Calculated properties

At the DFT (r2SCAN) level, Na2Ag2USe4 (space group C2/m) shows an average electron effective mass of 2.90 m₀.

According to DFT (PBEsol), Ba2SrAs2 (space group #164) (remark: doubtful: the gap is so narrow that the bands may be inverted) has an average electron effective mass of 0.36 m₀.

According to r²SCAN+rVV10, Cs2PuI5Cl (space group I4mm) has an average electron effective mass of 7.90 m₀.

According to r²SCAN+rVV10, BaY2S4 (space group Cmcm) has an average electron effective mass of 0.51 m₀.

At the DFT (r2SCAN) level, ordered Mg0.5Zn0.5S (space group #31) shows an average electron effective mass of 0.26 m₀.

At the DFT (r2SCAN) level, Al6As5N (space group #157) shows an average electron effective mass of 0.17 m₀.

At the PBEsol+D3(BJ) level, BiAsSe3 (space group #11) shows an average electron effective mass of 0.15 m₀.

According to DFT (r2SCAN), orthorhombic-I ZrO2 (space group Pbca) has an average electron effective mass of 1.50 m₀.

According to r²SCAN+rVV10, Eu2AtBr3 (space group P63mc) has an average electron effective mass of 0.70 m₀.

According to DFT (r2SCAN), PbBiVO5 (space group #12) has an average electron effective mass of 1.30 m₀.

According to HSEsol, NaAlHfO4 (space group #82) has an average electron effective mass of 0.54 m₀.

According to TASK, KB2TaO6 (space group #148) (remark: doubtful) has an average electron effective mass of 1.21 m₀.